compound  symmetry  system  method  remark  result  experiment
orthorhombic CeLiSn2  Cmcm, orthorhombic  -  r²SCAN  -  plasma energy 2.51 eV; rms electron group velocity at E_F 4.00 ×10⁵ m/s; ρ_0λ product 35.4 ×10⁻¹⁶ Ω m²; ω_p,min 1.09 eV; highest plasma frequency ω_p in any direction 2.98 eV; best-axis ρλ 25.4 ×10⁻¹⁶ Ω m²  -
Rh2PtIn  P4/mmm  -  HSE  -  lowest optical phonon frequency at Γ (imaginary shown as negative) 120.2 cm-1  -
AsP3  Pm  sheet, 4 layers  r2SCAN+D3(BJ)  doubtful  cleaving energy 0.25 J/m²  -
hexagonal ClHNiO  P6_3mc, hexagonal  (11-20) face, 6.6-Å-thick slab  HSE  -  highest spin moment of any atom 1.724 μB  -
cubic BiCoLa3  Pm-3m, cubic  -  r2SCAN+rVV10  -  volume per atom 29.4 A^3/atom  -
tetragonal Au2Sc  I4/mmm, tetragonal  -  r²SCAN  -  electron-phonon resistivity at 300 K 10.0 μΩ-cm  -
Ti2InN  P63/mmc  -  r²SCAN  -  Ti-projected mean phonon frequency 260 cm-1; In-projected mean phonon frequency 125 cm-1; N-projected mean phonon frequency 519 cm-1  -
trigonal Cd7MgSSe7  P3m1, trigonal  under biaxial strain of -1.5% in the (0001) plane  r²SCAN  without LO-TO splitting  ω_max(Γ) 312 cm-1  -
orthorhombic Ge3V12Zn  Pmmm, orthorhombic  -  r²SCAN  -  formation energy -0.28 eV per atom  -
HfxW1−xSe2 (x = 0.857)  P-3m1, trigonal  random alloy  r2SCAN+rVV10  -  volume per atom 24.6 A^3/atom  -
BaLa2O4  Fd-3m  interstitial O  r2SCAN with HSE06 band edges  -  charge-state transition level (+/0) referenced to the VBM 0.63 eV; charge-state transition level (+/0) under the CBM 4.21 eV; charge-state transition level (0/2-) referenced to the VBM 2.30 eV; charge-state transition level (0/2-) under the CBM 2.53 eV  -
orthorhombic BaGe4Ni2SrZn2  C222, orthorhombic  4 GPa  PBEsol+DMFT  -  largest paramagnetic-state d-shell local moment at long times 0.080 μB; largest instantaneous d-shell moment m_inst 0.966 μB; ratio of the quasiparticle effective mass to the band mass 1.198  -
c-indium oxide  -  -  r²SCAN  -  G (polycrystalline average) 64.4 GPa; isotropic Young's modulus 172 GPa; isotropic Poisson's ratio 0.331; elastic stiffness c11 253 GPa; elastic stiffness c12 127 GPa; elastic stiffness c13 127 GPa  In2O3 (phase not stated): Young's modulus = 160.03 GPa (film, 298 K, crystallised by plasma bombardment at -800 V bias, on glass, 30 nm indentation depth, nanoindentation)
triclinic CoLi2O8W2  P-1, triclinic  -  r2SCAN+U  -  elastic stiffness constant C44 64.2 GPa; elastic stiffness constant C55 65.2 GPa; elastic stiffness constant C66 57.7 GPa; elastic stiffness constant C14 -6.1 GPa; elastic stiffness constant C15 22.6 GPa; elastic stiffness constant C16 9.3 GPa  -
Ni5CuIn9  P31m  -  PET-OMat-S (machine-learned potential)  -  lowest optical phonon frequency at Γ (imaginary shown as negative) 40.09 cm-1  -
trigonal Br6CsErV  P312, trigonal  -  r2SCAN+U+rVV10  -  electron DOS mass m_de 5.6 m_e; conduction band effective density of states N_c at 300 K 3.3e+20 cm^-3; separation between the lowest conduction band and the next one of the same spin 0.01 eV; energy distance to the bottom of the conduction band of opposite spin 0.21 eV; hole mass 30 m_e; hole DOS mass m_dh 13 m_e  -
cubic Ba2CaO6Pt  Fm-3m, cubic  -  r²SCAN  -  average net Bader charge per Ba atom 1.60 e; average net Bader charge per Ca atom 1.56 e; average net Bader charge per Pt atom 1.99 e; average net Bader charge per O atom -1.13 e  -
monoclinic Bi2CuO6Pt  P2_1/c, monoclinic  -  r²SCAN  -  elastic stiffness constant C46 1.6 GPa  -
triclinic LiI·2H2O  P-1, triclinic  -  r2SCAN+rVV10  -  area-normalized exfoliation energy 25.8 meV Å⁻²; exfoliation energy 53 meV per atom; exfoliation energy of the unrelaxed monolayer 33.4 meV Å⁻²  -
L12 NbRu3  Pm-3m  -  r²SCAN  -  calculated E_gap 0.00 eV  NbRu3 (phase not stated): band gap = 0 eV (a metal, no gap)
monoclinic SnTe4Y4  C2/m, monoclinic  -  r2SCAN+rVV10  -  one-dimensional rms displacement of Y atoms at 298 K 0.094 Å; one-dimensional rms displacement of Sn atoms at 298 K 0.084 Å; one-dimensional rms displacement of Te atoms at 298 K 0.097 Å  -
SnTiO3  R-3c  -  GGA-PBEsol  doubtful: two programs disagree under PBEsol  refractive index n (λ = 193 nm) 1.631; extinction coefficient k at 193 nm 2.172  -
SiO2-MgO glass (molar ratio 79:21)  -  -  r2SCAN+rVV10  a learned potential made the glass  density 2.380 g/cm³; modulus of elasticity 69.142 GPa; ⟨CN_cation⟩ 4.070; avg. bond length 1.707 Å; ΔE_form -2.954 eV per atom  -
tetragonal Co5Ti4Y  P4/mmm, tetragonal  -  r²SCAN  -  unscreened plasma energy of the conduction electrons 3.65 eV; smallest principal value of unscreened ħω_p 2.80 eV; position of the lowest plasmon resonance 14.97 eV; solar absorptance of an opaque sample 48 %; T_lum (film thickness 10 nm) 20 %; bandwidth of hyperbolic dispersion 0.00 eV  -